DFT results

Compound  Space group  Functional  Result
hexagonal ScAgGa  No. 187  r²SCAN  stiffness matrix element C11 190 GPa; stiffness matrix element C12 66.7 GPa; stiffness matrix element C13 57.1 GPa; stiffness matrix element C33 118 GPa; stiffness matrix element C44 43.4 GPa
SmCrTeO6  P-31c  r2SCAN+U  maximum atomic-sphere spin moment excluding 4f moments 2.43 μB